TcBr4 (space group P2/c)
functional: r2SCAN+rVV10
minimum Tc–Br interatomic distance: 2.41 Å

GaLaSe2 (space group Pm)
functional: r2SCAN+rVV10
calculated density: 6.19 g/cm³
formation energy with respect to competing phases: 28 meV/atom
cohesive energy: 4.78 eV/atom

DyOF (space group R-3m), self-localized electron
functional: r²SCAN
remark: the carrier may be free
polaron self-trapping energy: 0.67 eV
level depth from the CBM (E_CBM − E): 1.88 eV
structural distortion energy ΔE_dist: 1.21 eV

MgHgZn2S4 (space group I-42m)
functional: r2SCANh
static dielectric constant κ: 9.5

RbAs (space group P212121)
functional: r2SCAN+rVV10
m*_DOS (electrons): 0.61 mₑ
effective conduction band density of states (300 K): 1.2e+19 cm⁻³
energy separation between the two lowest conduction bands: 0.41 eV
mh: 1.1 mₑ
valence-band density-of-states effective mass: 2.7 mₑ
effective density of states in the valence band at room temperature: 1.1e+20 cm⁻³

Th6Mn23-type Y6Fe23 (space group Fm-3m)
functional: r²SCAN
number of interstitial electrons per formula unit: 0.12

PdK2S2 (space group Immm), at 600 K
functional: r²SCAN
v_median of heat carriers along the axis of largest κ: 2.2 km/s
median lifetime of the phonons responsible for heat conduction along the easiest heat-flow direction: 2.0 ps

Zn3HfTi2 (space group P4/mmm)
functional: PBEsol
mean atomic volume: 15.7 Å³/atom

ζ-Fe2N-structured Mo2C (101) with a Tl (0001) overlayer
functional: r2SCAN+rVV10
interfacial distance: 2.13 Å

WCs2Cl4F2 (space group C2/m)
functional: r2SCAN+U+rVV10
average tungsten spin moment with its induced spin polarisation included: 2 μB

Na2HgI4 (space group I-42m)
functional: r2SCAN, of the electrons alone, at long wavelengths
optical anisotropy Δn: 0.128
optical refractive index: 1.888

Ba4B2ON4 (space group Cmce), Eu_Ba, site 8f at 0 0.19 0.31
functional: r2SCAN with HSE06 band edges
remark: further charges may be stable
zero-phonon line for electron capture in charge state +1: 2.19 eV
relaxation energy E_rel (electron capture, initial charge +1): 0.79 eV
average phonon energy for electron capture in charge state +1: 45 meV
S (Huang–Rhys, lower bound) for e⁻ capture at q = +1: 17.8
classical ΔEb for nonradiative electron capture at charge +1: 0.61 eV
emission maximum assuming radiative electron capture by a center of charge +1: 1.39 eV

Ba3Rh4Sn4 (space group I-43m)
functional: r²SCAN
Sn 5p orbital occupancy per atom: 3.1
EF-referenced center of mass of the occupied Sn 5p partial DOS: -2.37 eV

AuSrP (space group I-4m2)
functional: MACE-MPA-0 (machine-learned potential)
shear modulus (VRH average): 25.59 GPa
Young's modulus (Voigt–Reuss–Hill average): 67.09 GPa
second-order elastic constant C11: 95.81 GPa
second-order elastic constant C12: 31.65 GPa
second-order elastic constant C13: 43.03 GPa
second-order elastic constant C33: 108.1 GPa

PtNi4V5 (space group P4/mmm)
functional: r²SCAN
elastic shear modulus: 96.5 GPa
Young's modulus E: 250 GPa
negative ratio of transverse to axial strain: 0.30
calculated density: 9.26 g/cm³
incompressibility K: 206 GPa
universal elastic anisotropy index: 1.6

B2Al2P3As (space group P3m1)
functional: HISS
calculated band gap Eg: 1.58 eV